Computed values

Task: estimate the Stillinger-Weber (force field) result for CdHgSSe in R3m (+0.8% uniaxial strain along [0001]).
Answer: lowest Γ-point phonon frequency excluding acoustic modes (imaginary reported as negative) 64.63 1/cm